| formula | space group | theory | result |
|---|---|---|---|
| MgZn<sub>2</sub>SeTe<sub>2</sub> | #156 | PBEsol | conduction-band effective mass 0.10 m₀ |
| CuAu2F8 | P-1 | HSE06 | calculated E<sub>g</sub> 3.58 eV |